Simulation summary

zinc-blende GaN in F-43m / GFN1-xTB (tight binding) / unit cell volume: 103.3 Å³ / number of atoms in the cell: 8 / volume per atom: 12.91 Å³
YSc$_{3}$C$_{2}$Te$_{2}$ in P3m1 / SevenNet-0 (machine-learned potential) / unit cell volume: 153.1 Å³ / number of atoms in the cell: 8
Mo$_{4}$PdP$_{5}$ in P6$_{3}$/mmc / r2SCAN / unit cell volume: 292.8 Å³ / number of atoms in the cell: 20
Na2TcPb in P3m1 / r2SCAN / unit cell volume (80 atoms): 2035 Å³